We ran r²SCAN on Ce2S12Ta3V3 (P-62m) and found that its mean atomic volume is 20 Å³/atom.

We ran r²SCAN on AlLaSc (P4/nmm) and found that its ε_1 at 633 nm is -4.0 and its dielectric loss factor ε″ at 633 nm wavelength is 20.

We ran HSE06 + spin-orbit coupling on holes in RhV3O9 (C2/c) and found that its peak τ-scaled power factor σS²/τ at 300 K is 12 ×10¹⁰ W/(m K² s), its peak τ-scaled power factor σS²/τ at 600 K is 12 ×10¹⁰ W/(m K² s) and its peak τ-scaled power factor σS²/τ at 900 K is 11 ×10¹⁰ W/(m K² s).

When GaPdSc (P-62m) is calculated with PET-OMat-S (machine-learned potential), the Hill-averaged shear modulus G_H is 43.07 GPa, the VRH Young's modulus is 113.5 GPa, the single-crystal elastic constant C11 is 171.8 GPa, the single-crystal elastic constant C12 is 84.10 GPa, the single-crystal elastic constant C13 is 81.75 GPa and the single-crystal elastic constant C33 is 116.0 GPa.